Task: estimate the r2SCAN result for Si0.6Ta0.26Y0.14O1.71N0.233 glass (remark: a learned potential made the glass).
Answer: energy of formation -2.758 eV atom⁻¹

Task: estimate the r2SCAN result for amorphous Al56Mg25Si11Ti8 oxide (remark: a learned potential made the glass).
Answer: energy of formation -3.051 eV atom⁻¹

Task: estimate the r2SCAN result for Si0.6Al0.32Y0.08O1.543N0.171 glass (remark: a learned potential made the glass).
Answer: energy of formation -2.826 eV atom⁻¹

Task: estimate the r2SCAN result for Si0.85Y0.1Ta0.05O1.412N0.375 glass (remark: a learned potential made the glass).
Answer: energy of formation -2.521 eV atom⁻¹